First-principles data

Task: estimate the MS0 result for LuSb2O4Cl (P4/mmm).
Answer: volume of the unit cell (8 atoms) 122.1 Å³

Task: estimate the PET-MAD-S 1.6 (machine-learned potential) result for BaLaZn2Sb2 (P-3m1).
Answer: volume of the unit cell 172.8 Å³ and number of formula units Z 1

Task: estimate the r2SCAN result for BaZrAs2O8 (P-3m1).
Answer: volume of the unit cell (12 atoms) 196.2 Å³ and volume per atom 16.35 Å³

Q: What does MS2 give for Ti2Sn (P63/mmc)?
A: The volume of the unit cell (6 atoms) is 107.6 Å³.